DFT results

* GaCoIrSc (space group F-43m, No. 216): DFT-PBEsol cell volume V 222.3 Å³, number of formula units Z 4
* BeAg2SiTe4 (space group I-4, No. 82): r²SCAN+rVV10 cell volume V 441.8 Å³, number of formula units Z 2, volume per atom 27.61 Å³
* NbMoS2Se2 (space group P3m1): GFN1-xTB (tight binding) cell volume (6 atoms) 105.9 Å³
* LiNaSiF6 (space group P-31c, No. 163): DFT-PBE unit cell volume (18 atoms) 215.3 Å³
* Cs2BaPb2Te4 (space group C2/m): DFT-PBEsol conventional cell volume (18 atoms) 761.6 Å³
* La2MgMnO6 (space group R-3): DFT-HSE06 unit cell volume (hexagonal axes) 346.8 Å³, number of atoms in the cell 30
* HgAc4CuGe2 (space group R-3m, No. 166): DFT-r2SCAN cell volume (hexagonal axes, Z = 3) 715.7 Å³
* CoNa3O3 (space group P-1, No. 2): r²SCAN+U volume of the unit cell (14 atoms) 190.1 Å³
* PtRb2As2 (space group Cmcm, No. 63): DFT-PBE cell volume (Z = 4) 642.0 Å³
* GeSi3 (space group P21/m, No. 11): optB88-vdW conventional cell volume 173.1 Å³, number of formula units Z 2, volume per atom 21.64 Å³
* VNdO4 (space group P6222, No. 180): DFT-r2SCAN volume of the conventional unit cell 309.4 Å³, number of formula units Z 3
* L12 Ni3Au: DFT-PBEsol volume of the conventional unit cell (4 atoms) 48.24 Å³
* AgTeCl5F (space group I4mm, No. 107): DFT-PBEsol unit cell volume (Z = 2) 468.6 Å³
* V2Sr3O8 (space group R-3m, No. 166): CHGNet 0.3.0 (machine-learned potential) unit cell volume (hexagonal axes) 574.3 Å³, number of atoms in the cell 39, volume per atom 14.72 Å³
* C16H10HgN4S4 (space group C2, No. 5): HSE06+D3 unit cell volume (Z = 2) 900.8 Å³
* Ti3SiC2 (space group P63/mmc, No. 194): vdW-DF3-opt2 unit cell volume (Z = 2) 142.8 Å³